With DD-RSH-CAM, we obtain for sulfur at the phosphorus position (S$_{P}$) in PtSi$_3$P$_2$ [No. 1] (1a position with (x, y, z) = (0.64, 0.98, 0.76)) a (0/+1) level relative to the valence band maximum of 0.79 eV and a (0/+1) level's depth below the conduction band minimum of 0.01 eV.
With r²SCAN, we obtain for AuSi$_2$As$_4$ [No. 121] a N(E$_F$) with SOC of 0.41 per eV per atom.
Calculations on CaLa2GeO6 [R-3] with r²SCAN yield a r2SCAN band gap before spin-orbit correction of 4.84 eV.
Calculations on NaGaTe2 [I4/mcm] with r2SCAN+rVV10 shifted to the HSE06 gap yield a calculated blueshift of the absorption onset from the bandgap of 1.32 eV, an E$_{onset}$ (direct absorption, α = 10/μm) of 2.46 eV, a direct contribution to the absorption coefficient at 589 nm of 0.26 per μm and an ideal solar cell efficiency η (thickness L = 0.5 μm, direct absorption) of 6.3 %.
With HSEsol, we obtain for cubic spinel ZnGa$_2$O$_4$ a stiffness matrix element C33 of 289 GPa, a stiffness matrix element C44 of 124 GPa and a stiffness matrix element C66 of 124 GPa.
Calculations on C$_{18}$H$_{15}$IO [No. 4] with r2SCAN+rVV10 yield a calculated spin-orbit-corrected direct band-gap energy of 3.80 eV.
Calculations on YScMg [I4mm] with r²SCAN yield a bare plasma frequency ω$_{pl}$ of 2.81 eV, an RMS Fermi velocity of 3.35 ×10⁵ m/s, a resistivity–mean free path product (ρλ) of 22.0 ×10⁻¹⁶ Ω m², a smallest principal plasma frequency of 2.57 eV, an ω$_p$,max of 2.92 eV and a best-axis ρλ of 21.4 ×10⁻¹⁶ Ω m².
With GGA-PBEsol, we obtain for a ScMnRuSi$_2$(100) slab [No. 119] (5.8 Å thick film) an electronic density of states near the Fermi level (within about 0.2 eV) of 0.644 states/eV per atom, a spin polarization P close to the Fermi level of -10.65 % and a largest on-site spin moment of 3.040 μB.
Calculations on K$_4$CdNp$_3$O$_{12}$ [No. 229] with r2SCAN+U yield a number of 5f electrons per neptunium atom in filled states of 3.6, a VBM-referenced center of mass of the occupied Np 5f partial DOS of -1.46 eV, a number of 2p electrons per oxygen atom in filled states of 4.7 and a VBM-referenced center of mass of the occupied O 2p partial DOS of -2.11 eV.
With r²SCAN, we obtain for Sr$_2$PtSnO$_6$ [No. 14] a B$_0$ of 169 GPa.
With r²SCAN, we obtain for La(OH)2F [P21/m] an E above hull of 0.0 meV/atom, a cohesive energy of 5.15 eV/atom and a crystallographic density D$_x$ of 4.63 g/cm3.
With r²SCAN, we obtain for VMoTaO6 [P42nm] (remark: not the ground state) an electronic density of states near the Fermi level (within about 0.4 eV) of 0.326 states/eV per atom, a spin polarization P close to the Fermi level of 99.96 % and a largest on-site spin moment of 1.614 μB.